Simulation summary

Formula & Symmetry & Case & Functional & Result \\
\hline
In$_6$ZrHf$_3$Mg$_2$ & I4mm, #107 & - & optB86b-vdW & D(E) averaged from about 0.4 eV below to about 0.4 eV above E$_F$ 0.556 states/eV per atom \\
CoCuYBaO$_5$ & P4mm, #99 & at 300 K & r2SCAN+U & lattice heat conductivity 4.9 W m-1 K-1; lattice thermal conductivity κ$_l$ in the absence of isotopic disorder 4.9 W m-1 K-1; phonon thermal conductivity κ$_{ph}$ in grains of size 100 nm 3.6 W m-1 K-1; lattice thermal diffusivity (D$_{lat}$) 1.8 mm²/s; C$_V$/V 2.71 MJ/(m³ K); specific-heat-weighted anharmonic phonon linewidth in percent of frequency 2.8 \\